Within r2SCAN + spin-orbit coupling, C$_7$H$_{14}$ClNS$_2$Sn [P$\bar{1}$] is found to have a hole-band spin splitting of 0.00 meV, a linear-in-k valence-band spin-splitting parameter of 0.00 eV Å, an energy separation of the spin-split conduction bands of 0.00 meV and a linear spin-splitting coefficient of the conduction band of 0.00 eV Å.